Computed values

We ran HSE06 hybrid DFT on Mo<sub>Hf</sub> in glassy Hf<sub>2</sub>Si<sub>2</sub>N<sub>2</sub>O<sub>5</sub> (remark: this method failed its lab check in oxides; a learned potential made the glass) and found that its standard deviation over sites of the +2/+1 transition level above the valence band edge is 0.32 eV, its standard deviation over sites of the +1/0 transition level above the valence band edge is 0.41 eV and its standard deviation over sites of the 0/-1 transition level above the valence band edge is 0.43 eV.